DFT results

| formula | symmetry | case | theory | remark | result | experiment |
|---|---|---|---|---|---|---|
| 2H-WS2 | P63/mmc, hexagonal | sulfur-site selenium (Se_{S}) | DFT-HSE06 | - | total magnetic moment in charge state 0 0 μ_B | - |
| Sr6ZrO8 | Fm-3m | Sr vacancy, in the growth that favours it most | r2SCAN with HSE06 band edges | - | energy of defect formation with the Fermi level at the gap centre 0.60 eV | - |
| LaB12 | Fm-3m, cubic | spin-orbit: if heavy | anisotropic Eliashberg theory in r2SCAN | - | superconducting transition temperature from anisotropic Eliashberg theory in r2SCAN, including any correction for spin-orbit coupling 0.0 K | - |
| Li2Mg2P3O9N | P213, cubic | vacancy on the phosphorus sublattice (V_{P}) | DFT-HSE06 | - | (-3/-2) triple acceptor level above the valence band 4.22 eV; (-3/-2) triple acceptor level below the conduction band 3.24 eV | - |
| Ta6NbIr | Cmmm, orthorhombic | - | DFT-r2SCAN | - | 5d-projected electron count per Ta site in the occupied bands 4.0; centroid of the occupied Ta 5d PDOS (E_F = 0) -2.00 eV; 4d-projected electron count per Nb site in the occupied bands 4.4; centroid of the occupied Nb 4d PDOS (E_F = 0) -1.84 eV; 5d-projected electron count per Ir site in the occupied bands 7.8; centroid of the occupied Ir 5d PDOS (E_F = 0) -3.60 eV | - |
| beta-Ga2O3 | - | ε_[010] = +1%, uniaxial | DFT-r2SCAN | - | a-axis lattice constant 12.19 Å; unit-cell edge length b 3.069 Å; c-axis length 5.809 Å; calculated density 5.900 g/cm^3; nearest-neighbor distance averaged over all atoms 1.862 Å; shortest O–neighbor distance in the first coordination shell 1.834 Å | Ga2O3 (C2/m): a = 4.982, c = 13.433 Å (298 K, on the paper's own axes); unstrained Ga2O3 (β, C2/m): density 5.88 g/cm³ (X-ray density) |
| Na3NpV2S6 | C2/m | - | r2SCAN shifted to the HSE06 gap | - | calculated absorption onset energy minus bandgap 0.07 eV; direct optical absorption onset E_onset at 10 μm⁻¹ 1.00 eV; absorption coefficient at 589 nm from direct transitions 8.2 per μm; ideal solar cell efficiency η (thickness L = 0.5 μm, direct absorption) 25.7 % | - |
| TiZnAl | P-6m2, hexagonal | - | DFT-r2SCAN | - | lowest optical-branch frequency at the BZ center (negative for an imaginary mode) 108.1 1/cm; basal-plane resistivity due to electron-phonon scattering at 300 K 52.66 uOhm cm; c-axis ρ_e-ph at 300 K 14.45 uOhm cm; e-ph coupling constant 0.242; mean free path l_e of conduction electrons at 300 K 8.207 nm | - |
| scheelite-type HfSiO4 | - | - | DFT-r2SCAN | - | rate of change of the band gap with pressure 15.5 meV/GPa; calculated V(dE_g/dV) -3.92 eV; calculated change in the smallest direct energy gap per unit volumetric strain -3.06 eV; bulk modulus 254 GPa | - |
| Cs2AuVS4 | Fddd, orthorhombic | - | r2SCAN+rVV10 | - | V–S nearest-neighbor distance 2.18 Å; Au–S nearest-neighbor distance 2.46 Å; Cs–S nearest-neighbor distance 3.43 Å | - |
| Ba5Bi2O9(O2) | C2 | - | DFT-r2SCAN | - | hull distance 5 meV per atom; atomisation energy per atom 4.69 eV atom⁻¹; calculated density 6.84 g/cm^3; formation energy with SOC -2.088 eV atom⁻¹ | - |
| La2Mn3Cu9P7 | P-6, hexagonal | - | DFT-r2SCAN | - | ε_2 at 3 eV excluding the intraband (Drude) term 16; ε_2 at 5 eV excluding the intraband (Drude) term 8.4 | - |
| Nd3CuSnSe7 | P63, hexagonal | - | r2SCAN+rVV10 | - | conduction-band density-of-states effective mass 1.3 m₀; effective density of states at the conduction band edge at 300 K 3.8e+19 cm⁻³; energy separation to the next conduction band 0.38 eV; effective mass of holes 0.96 m₀; DOS effective mass m*_DOS (holes) 1.8 m₀; valence-band effective DOS at 300 K 6e+19 cm⁻³ | - |
| Ta2Co3 | Fdd2 | - | DFT-r2SCAN | - | first-neighbor distance r(Co–Co) 2.34 Å; Ta–Co nearest-neighbor distance 2.49 Å | - |
| CuAl2Cr3Se8 | R3m, rhombohedral | - | DFT-r2SCAN | - | conduction-band density-of-states effective mass 3.0 m₀; effective density of states at the conduction band edge at 300 K 1.3e+20 cm⁻³; gap to the next-higher conduction band in the same spin channel 0.03 eV; effective mass of holes 1.2 m₀; DOS effective mass m*_DOS (holes) 2.0 m₀; valence-band effective DOS at 300 K 7e+19 cm⁻³ | - |
| YAg2BiSe4 | P2/m, monoclinic | - | DFT-r2SCAN | - | hole effective mass along a direction 14° from [10−1] 0.11 m₀; hole effective mass along a direction 16° from [101] 0.58 m₀; hole effective mass along the b axis 0.73 m₀ | - |
| Ta2FeNiSn2 | I-42d, tetragonal | - | DFT-r2SCAN | - | B/G ratio 1.90; speed of longitudinal sound waves 5.12 km/s; sound velocity v_T (shear mode) 2.85 km/s; mean sound speed 3.17 km/s; Debye temp. 364 K; lower limit of lattice thermal conductivity 0.89 W/m·K | - |
| Rb3CdH5 | I4/mcm | +2.4% biaxial strain in the (001) plane | PET-MAD-S 1.6 (machine-learned potential) | - | E_strained − E_unstrained 1.897 meV per atom; mean in-plane stress (negative in compression) 0.592 GPa | - |
| CaAg2PuCl8 | P2/m | - | r2SCAN+rVV10 | - | calculated minimum direct band gap 0.43 eV | - |
| Tl2CaMgBr6 | R-3, rhombohedral | - | r2SCAN+rVV10 | - | conduction-band density-of-states effective mass 0.74 m₀; effective density of states at the conduction band edge at 300 K 1.6e+19 cm⁻³; energy separation to the next conduction band 0.14 eV; effective mass of holes 2.7 m₀; DOS effective mass m*_DOS (holes) 7.4 m₀; valence-band effective DOS at 300 K 5e+20 cm⁻³ | - |
| Sc(TeO3)F | Pnna, orthorhombic | tellurium on the scandium site (Te_{Sc}), 4d site at (0.07, 0.25, 0.25) | r2SCAN with HSE06 band edges | further charges may be stable | (-1/+1) transition level above the valence band 2.80 eV; (-1/+1) transition level below the conduction band 1.79 eV | - |
| Li2Ag2Cl5 | Ima2, orthorhombic | - | DFT-r2SCAN | - | ρλ along the worst axis 100 ×10⁻¹⁶ Ω m² | - |
| wurtzite GaN | P63mc | Cd on Ga's site next to interstitial F | DFT-HSE06 | Cd_Ga–F_i(+1) can rearrange into a lower defect; Cd_Ga–F_i can rearrange into a lower defect; another spin is within 0.1 eV | total magnetic moment in charge state +1 1 μ_B | - |
| La4SiBiN | Cmcm | - | r2SCAN+rVV10 | - | DOS at E_F 0.53 per eV per atom | - |